DFT results

Within r2SCAN+rVV10, Sn$_{3}$OS$_{2}$ (Cmcm) is found to have an enthalpy of formation of -0.76 eV/atom.